We ran r2SCAN+rVV10 on K₂CaZnAs₂ (Ibam) and found that its hole eff. mass (a direction) is 0.57 m0, its hole effective mass along [001] is 1.7 m0 and its m_h* (∥ b) is 3.3 m0.